1. InBi2 (space group P2_1/m): r2SCAN+rVV10 states at the Fermi level per eV per atom of its element (In 5s) 0.082, states at the Fermi level per eV per atom of its element (In 5p) 0.20, states at the Fermi level per eV per atom of its element (Bi 6s) 0.021, states at the Fermi level per eV per atom of its element (Bi 6p) 0.32
2. RhGeF6 (space group P-1): r²SCAN hole mass (at 14° from [01−1]) 4.8 m_e, hole mass (at 16° from a) 12 m_e, hole mass (at 10° from [1−1−1]) 24 m_e
3. HfN (space group P63/mmc), neutral C interstitial, 36-atom cell: r²SCAN density of states within about 0.4 eV of the Fermi level 0.233 states/eV per atom
4. ZrTi2SnS8 (space group P2/m), (001)-plane biaxial strain: +1.5%: r2SCAN+D3(BJ) energy relative to the unstrained cell 4.741 meV/atom, mean in-plane stress, positive in tension 2.337 GPa